Calculations on negative charge carriers (e⁻) in rhombohedral Bi2Ge3Se6 [No. 160] with r²SCAN + SOC (remark: The undoped crystal's own electrons and holes change the coefficient by 10 μV/K or more up to 10²¹ per cm³ at 300 K, up to 10²¹ at 600 K and up to 10²¹ at 900 K, and the second set's often at heavier doping and lower temperature too. Those values hang on the overlap, and on giving electrons and holes the same relaxation time. r2SCAN can close a real gap. HSE06 gives these bands no gap) yield a Seebeck coefficient S at room temperature and doping concentration 1e+18 cm⁻³ of -2 μV K⁻¹, a Seebeck coefficient S at room temperature and doping concentration 1e+19 cm⁻³ of -2 μV K⁻¹ and a Seebeck coefficient S at room temperature and doping concentration 1e+20 cm⁻³ of -1 μV K⁻¹.

With r²SCAN + SOC, we obtain for holes in the valence band of monoclinic Ba2SrGa2As4 [No. 12] (remark: The undoped crystal's own electrons and holes change the coefficient by 10 μV/K or more up to 10¹⁹ per cm³ at 300 K, up to 10²⁰ at 600 K and up to 10²⁰ at 900 K, and the second set's often at heavier doping and lower temperature too. Those values, of which some even have their sign reversed, hang on the gap, and on giving electrons and holes the same relaxation time. r2SCAN usually makes a gap too narrow. HSE06 gives these bands a gap of 0.44 eV) a Seebeck coefficient S at room temperature and doping concentration 1e+18 cm⁻³ of 68 μV K⁻¹, a Seebeck coefficient S at room temperature and doping concentration 1e+19 cm⁻³ of 297 μV K⁻¹, a Seebeck coefficient S at room temperature and doping concentration 1e+20 cm⁻³ of 139 μV K⁻¹ and a Seebeck coefficient S at room temperature and doping concentration 1e+21 cm⁻³ of 41 μV K⁻¹.

Calculations on negative charge carriers (e⁻) in tetragonal SrCuSeF [No. 129] with HSE06 + SOC yield a Seebeck coefficient S at room temperature and doping concentration 1e+18 cm⁻³ of -332 μV K⁻¹, a Seebeck coefficient S at room temperature and doping concentration 1e+19 cm⁻³ of -152 μV K⁻¹ and a Seebeck coefficient S at room temperature and doping concentration 1e+20 cm⁻³ of -42 μV K⁻¹.

With r²SCAN + SOC, we obtain for holes in the valence band of trigonal Na2ThF6 [No. 150] (remark: The holes are so heavy that they may hop rather than move in bands, which the calculation assumes) a Seebeck coefficient S at room temperature and doping concentration 1e+18 cm⁻³ of 773 μV K⁻¹, a Seebeck coefficient S at room temperature and doping concentration 1e+19 cm⁻³ of 575 μV K⁻¹, a Seebeck coefficient S at room temperature and doping concentration 1e+20 cm⁻³ of 377 μV K⁻¹ and a Seebeck coefficient S at room temperature and doping concentration 1e+21 cm⁻³ of 179 μV K⁻¹.

With HSE06 + SOC, we obtain for holes in the valence band of monoclinic barium bismuth oxide [No. 12] a Seebeck coefficient S at room temperature and doping concentration 1e+18 cm⁻³ of 626 μV K⁻¹, a Seebeck coefficient S at room temperature and doping concentration 1e+19 cm⁻³ of 427 μV K⁻¹, a Seebeck coefficient S at room temperature and doping concentration 1e+20 cm⁻³ of 230 μV K⁻¹ and a Seebeck coefficient S at room temperature and doping concentration 1e+21 cm⁻³ of 61 μV K⁻¹.

Calculations on holes in the valence band of orthorhombic Rb2CuVS4 [No. 70] with HSE06 + SOC yield a Seebeck coefficient S at room temperature and doping concentration 1e+18 cm⁻³ of 697 μV K⁻¹, a Seebeck coefficient S at room temperature and doping concentration 1e+19 cm⁻³ of 499 μV K⁻¹, a Seebeck coefficient S at room temperature and doping concentration 1e+20 cm⁻³ of 302 μV K⁻¹ and a Seebeck coefficient S at room temperature and doping concentration 1e+21 cm⁻³ of 112 μV K⁻¹.

Calculations on holes in ZnGa2SeS3 [P1] with r²SCAN + SOC yield a Seebeck coefficient S at room temperature and doping concentration 1e+18 cm⁻³ of 532 μV K⁻¹, a Seebeck coefficient S at room temperature and doping concentration 1e+19 cm⁻³ of 339 μV K⁻¹, a Seebeck coefficient S at room temperature and doping concentration 1e+20 cm⁻³ of 174 μV K⁻¹ and a Seebeck coefficient S at room temperature and doping concentration 1e+21 cm⁻³ of 82 μV K⁻¹.

Calculations on electrons in Sc2(SeO3)3 [P63/m] with HSE06 + SOC yield a Seebeck coefficient S at room temperature and doping concentration 1e+18 cm⁻³ of -528 μV K⁻¹, a Seebeck coefficient S at room temperature and doping concentration 1e+19 cm⁻³ of -331 μV K⁻¹, a Seebeck coefficient S at room temperature and doping concentration 1e+20 cm⁻³ of -152 μV K⁻¹ and a Seebeck coefficient S at room temperature and doping concentration 1e+21 cm⁻³ of -34 μV K⁻¹.